GaSb:Zn (N_Zn = 10^20.12 cm⁻³, T_growth = 695 °C, anion share = 0.9) by HSE (33% exact exchange) defect energies in mass action → log₁₀(p/cm⁻³) 20.11, μ − μ_sat -0.279 eV